Simulation summary

r²SCAN+rVV10 run on Fm-3m CdO(100) on top of Pnnm RuSb2(101) finished: interfacial work of separation = 1.28 J/m2, shortest interatomic distance across the interface = 2.15 Å, interface dipole potential = -0.53 eV
r²SCAN+rVV10 run on Fm-3m CsH(100) on top of Pcca BiGaO3(100) finished: interfacial work of separation = 0.735 J/m2, shortest interatomic distance across the interface = 1.91 Å, interface dipole potential = -1.10 eV
r²SCAN+rVV10 run on Pmmn Cu3Sn(100) on top of Fm-3m PtSn2(111) finished: interfacial work of separation = 1.16 J/m2, shortest interatomic distance across the interface = 2.57 Å, contact potential difference Φ(film) − Φ(substrate) = 0.32 eV
r²SCAN+rVV10 run on Pnma Ni2Si(101) on top of P63/mmc SrCuAs(11-20) (remark: this method failed a lab check: work of separation) finished: interfacial work of separation = 2.05 J/m2
r²SCAN+rVV10 run on Fm-3m Pt(111) on top of Fd-3m MgCu2(111) finished: interfacial work of separation = 4.48 J/m2, shortest interatomic distance across the interface = 2.57 Å, contact potential difference Φ(film) − Φ(substrate) = 1.77 eV
r²SCAN+rVV10 run on R3m InSe(0001) on Fm-3m ZrO2(111) finished: interfacial work of separation = 0.270 J/m2, shortest interatomic distance across the interface = 3.19 Å, interface dipole potential = -0.0614 eV
r²SCAN+rVV10 run on Pnma IrSi(010) on top of P4mm BaTiO3(110) (remark: this method failed a lab check: work of separation) finished: interfacial work of separation = 1.61 J/m2
r²SCAN+rVV10 run on Pm-3m ThRh3(110) on top of Fm-3m CaS(100), coincidence cell 2 (remark: this method failed a lab check: work of separation) finished: interfacial work of separation = 1.92 J/m2
r²SCAN+rVV10 run on Ia-3 Tm2O3(110) on P213 ZrOS(110) finished: interfacial work of separation = 1.39 J/m2, shortest interatomic distance across the interface = 1.95 Å, interface dipole potential = -2.27 eV
r²SCAN+rVV10 run on C2/m SrBi2O4(100) on top of F-43m BN(110) finished: interfacial work of separation = 0.810 J/m2, shortest interatomic distance across the interface = 1.46 Å, interface dipole potential = -2.99 eV
r²SCAN+rVV10 run on Pm-3m CuAu3(100) on top of Fm-3m TiC(100), coincidence cell 2 finished: interfacial work of separation = 2.54 J/m2, shortest interatomic distance across the interface = 1.98 Å, contact potential difference Φ(film) − Φ(substrate) = 0.414 eV
r²SCAN+rVV10 run on I4/mcm Mo5Si3(101) on P63/mmc Mg(0001) finished: interfacial work of separation = 2.44 J/m2, shortest interatomic distance across the interface = 2.62 Å, contact potential difference Φ(film) − Φ(substrate) = 0.740 eV
r²SCAN+rVV10 run on Im-3m K(110) on top of Cmcm TiSi2(021) finished: interfacial work of separation = 1.10 J/m2, shortest interatomic distance across the interface = 3.28 Å, contact potential difference Φ(film) − Φ(substrate) = -2.48 eV
r²SCAN+rVV10 run on I4/mmm In(101) on P6/mmm SrAg5(0001) finished: interfacial work of separation = 1.62 J/m2, shortest interatomic distance across the interface = 2.92 Å, contact potential difference Φ(film) − Φ(substrate) = -0.225 eV
r²SCAN+rVV10 run on Fm-3m LuN(100) on top of P42/mnm MgSb2O6(001), coincidence cell 2 finished: interfacial work of separation = 2.51 J/m2, shortest interatomic distance across the interface = 2.19 Å, interface dipole potential = -2.52 eV
r²SCAN+rVV10 run on Pnma CaH2(100) on top of Fm-3m YN(100) finished: interfacial work of separation = 1.37 J/m2, shortest interatomic distance across the interface = 2.20 Å, interface dipole potential = 0.94 eV
r²SCAN+rVV10 run on Pmn21 Cu2HgSiSe4(110) on top of P63/mmc Zr2N2S(0001) finished: interfacial work of separation = 0.438 J/m2, shortest interatomic distance across the interface = 1.95 Å, interface dipole potential = 0.159 eV
r²SCAN+rVV10 run on Immm CsO(010) on top of Fm-3m PbSe(111) finished: interfacial work of separation = 0.49 J/m2, shortest interatomic distance across the interface = 2.44 Å, interface dipole potential = -0.75 eV
r²SCAN+rVV10 run on Fm-3m Ag(111) on top of P4/nmm InBi(001) finished: interfacial work of separation = 0.941 J/m2, shortest interatomic distance across the interface = 2.88 Å, contact potential difference Φ(film) − Φ(substrate) = 0.0634 eV
r²SCAN+rVV10 run on I4/mcm Pt3Ge(112) on top of Fm-3m ScAs(100) finished: interfacial work of separation = 2.00 J/m2, shortest interatomic distance across the interface = 2.35 Å, contact potential difference Φ(film) − Φ(substrate) = 0.64 eV
r²SCAN+rVV10 run on Cmme Pb2OClF(010) on top of Pnma Sb2S3(100) finished: interfacial work of separation = 0.22 J/m2, shortest interatomic distance across the interface = 3.16 Å, interface dipole potential = 0.09 eV
r²SCAN+rVV10 run on I4/mmm Sr3Ti2O7(001) on top of I4/mcm SrS2(001) finished: interfacial work of separation = 0.366 J/m2, shortest interatomic distance across the interface = 3.19 Å, interface dipole potential = -0.403 eV
r²SCAN+rVV10 run on Fm-3m LaMg3(111) on top of R-3m Tl2O(0001) (remark: this method failed a lab check: work of separation) finished: interfacial work of separation = 0.98 J/m2
r²SCAN+rVV10 run on CuPd(110) deposited on X1 oxyorthosilicate-structured La2SiO5(−101) (remark: this method failed a lab check: a work of adhesion's change between two substrates) finished: interfacial work of separation = 1.16 J/m2, interfacial work of adhesion (bounded above by 2γ of the metal) = 1.16 J/m2, wetting angle θ = 114 degrees
r²SCAN+rVV10 run on Pnma Ni2Ge(001) on top of P-4m2 InGaSb2(112) [zincblende (110)] (remark: this method failed a lab check: work of separation) finished: interfacial work of separation = 2.27 J/m2
r²SCAN+rVV10 run on Pmmn Cu3Al(021) on top of R3m Sb2TeSe2(0001) (remark: this method failed a lab check: work of separation) finished: interfacial work of separation = 0.74 J/m2
r²SCAN+rVV10 run on Im-3m Nb(110) on top of P42/mnm MgF2(100), coincidence cell 2 (remark: this method failed a lab check: work of separation) finished: interfacial work of separation = 0.673 J/m2
r²SCAN+rVV10 run on Al(111) deposited on ThH2-structured Pt2Si(100) (remark: this method failed its lab check) finished: interfacial work of separation = 2.93 J/m2, interfacial work of adhesion (bounded above by 2γ of the metal) = 2.06 J/m2, wetting angle θ = 0 degrees
r²SCAN+rVV10 run on Pnma IrSi(010) on P63/mmc MoS2(0001) (remark: this method failed a lab check: work of separation) finished: interfacial work of separation = 1.46 J/m2
r²SCAN+rVV10 run on Fm-3m NaF(100) on Pnma CaSc2O4(100), fit 2 finished: interfacial work of separation = 0.854 J/m2, shortest interatomic distance across the interface = 2.14 Å, interface dipole potential = -0.315 eV
r²SCAN+rVV10 run on F-43m CdS(111)A on top of P63/mmc Li3P(0001) finished: interfacial work of separation = 1.30 J/m2, shortest interatomic distance across the interface = 2.46 Å, interface dipole potential = 1.14 eV
r²SCAN+rVV10 run on I-42d ZnSnSb2(110) on top of Cmcm MgTi2O5(001) finished: interfacial work of separation = 0.38 J/m2, shortest interatomic distance across the interface = 2.05 Å, interface dipole potential = 1.34 eV